{"compound": "BaSrAuP", "space_group": "F-43m", "method": "GGA-PBEsol", "lowest ω_opt(Γ) (< 0 if imaginary) [cm-1]": 68.68, "extraordinary minus ordinary refractive index": 0.000}
{"compound": "LaPdMnGe2", "space_group": "I-4m2", "method": "HSE", "lowest ω_opt(Γ) (< 0 if imaginary) [cm-1]": 81.87}
{"compound": "GeCl3", "space_group": "R-3", "system": "with the lattice vectors of SiCl3", "method": "r2SCAN+D3(BJ)", "lowest ω_opt(Γ) (< 0 if imaginary) [cm-1]": 41.13}
{"compound": "KCdSbCl6", "space_group": "P312", "system": "-1% (0001) biaxial strain", "method": "HISS+SOC", "lowest ω_opt(Γ) (< 0 if imaginary) [cm-1]": 18.07}
{"compound": "CsZn4BiAs2", "space_group": "P4/mmm", "system": "+2% strain along the [001] axis, no transverse cell relaxation", "method": "HSE", "lowest ω_opt(Γ) (< 0 if imaginary) [cm-1]": -38.53}
{"compound": "IrIn2", "space_group": "Fm-3m", "method": "DFT-LDA", "lowest ω_opt(Γ) (< 0 if imaginary) [cm-1]": 152.9}
{"compound": "YFe2Ga2C", "space_group": "P4/mmm", "method": "GGA-PBEsol", "lowest ω_opt(Γ) (< 0 if imaginary) [cm-1]": 130.5}
{"compound": "Ga3TeSe2", "space_group": "Cm", "system": "-0.5% (001) biaxial strain", "method": "rVV10", "lowest ω_opt(Γ) (< 0 if imaginary) [cm-1]": 45.58}
{"compound": "Pb2MgSSe2", "space_group": "Imm2", "method": "GGA-PBEsol", "lowest ω_opt(Γ) (< 0 if imaginary) [cm-1]": 39.97}
{"compound": "PoCl", "space_group": "C2/m", "system": "+0.75% (001) biaxial strain", "method": "rVV10", "lowest ω_opt(Γ) (< 0 if imaginary) [cm-1]": 30.13}
{"compound": "stannite-type Cu2HgSnSe4", "system": "+1.5% shear, axes [001] and [110]", "method": "r²SCAN", "lowest ω_opt(Γ) (< 0 if imaginary) [cm-1]": 35.98}
{"compound": "Rh5Cd", "space_group": "P4/mmm", "system": "uniaxially strained by +2.4% along [110]", "method": "GGA-PBEsol", "lowest ω_opt(Γ) (< 0 if imaginary) [cm-1]": 80.24}
{"compound": "Cu2C", "space_group": "Fm-3m", "method": "GGA-PBEsol", "lowest ω_opt(Γ) (< 0 if imaginary) [cm-1]": 219.3}
{"compound": "BiScO2S", "space_group": "P4mm", "method": "SevenNet-l3i5 (machine-learned potential)", "lowest ω_opt(Γ) (< 0 if imaginary) [cm-1]": 59.05}
{"compound": "Sc4NbTe4", "space_group": "C2/m", "system": "with the lattice vectors of Sc4SbTe4", "method": "GGA-PBEsol", "lowest ω_opt(Γ) (< 0 if imaginary) [cm-1]": 40.28}
{"compound": "Mn6InGaC2", "space_group": "Fm-3m", "system": "uniaxially strained by +2% along [001]", "method": "r²SCAN", "lowest ω_opt(Γ) (< 0 if imaginary) [cm-1]": 100.5}